monoclinic YScAu6 in C2/m, monoclinic by r²SCAN => yttrium 4d density of states at the Fermi energy per eV per yttrium atom 0.75, scandium 3d density of states at the Fermi energy per eV per scandium atom 0.84, gold 5d density of states at the Fermi energy per eV per gold atom 0.072